Pnma PdSi(011) on R-3m Ge4As2Te7(0001) by r²SCAN+rVV10 (remark: this method failed a lab check: work of separation) => interface separation energy 0.794 J/m²
BaTiF6 (11-20) on a rhombohedral Ga2O3 (0001) substrate by r²SCAN+rVV10 => interface separation energy 0.491 J/m², shortest interatomic distance across the interface 1.99 Å, interfacial dipole shift -0.759 eV
PtIn2 (110) on a HfS2 (0001) substrate by r²SCAN+rVV10 (remark: this method failed a lab check: work of separation) => interface separation energy 0.54 J/m²
Imma Zn2SnO4(010) [spinel (110)] on Pm-3m BaSnO3(110) by r²SCAN+rVV10 => interface separation energy 2.19 J/m², shortest interatomic distance across the interface 2.00 Å, interfacial dipole shift -0.508 eV
Fm-3m HfN(100) on Fm-3m ThO2(110) by r²SCAN+rVV10 (remark: this method failed a lab check: work of separation) => interface separation energy 1.12 J/m²
V2AlC (0001) on a Ta3N5 (110) substrate by r²SCAN+rVV10 (remark: this method failed a lab check: work of separation) => interface separation energy 3.36 J/m²
Mg2NF (001) on a ScF3 (100) substrate by r²SCAN+rVV10 => interface separation energy 0.78 J/m², shortest interatomic distance across the interface 2.00 Å, interfacial dipole shift -1.25 eV
NiAl (110) on a Ta2C (01−11) substrate by r²SCAN+rVV10 => work of interfacial separation per unit area 3.31 J/m², work of adhesion (limited to the metal's work of cohesion) 3.31 J/m², contact angle (CA) 49 degrees, interfacial spacing d 2.07 Å